First-principles data

Ba4SbPO in I4mm by r2SCAN+rVV10 -> electron mass (in the ab plane) 0.22 m_e, electron mass (along c) 0.97 m_e
monoclinic C12H7CuN6O2 in P2_1 by r2SCAN+rVV10 -> electron mass (along a) 4.3 m_e, electron mass (normal to the ab plane) 37 m_e
triclinic C19H13Cl2NO2S in P-1 by r2SCAN+rVV10 -> electron mass (at 11° from a) 4.6 m_e, electron mass (at 16° from b) 7.0 m_e
triclinic KS2F9 in P-1 by r2SCAN+rVV10 -> electron mass (at 19° from b) 15 m_e, electron mass (at 20° from the normal to the bc plane) 43 m_e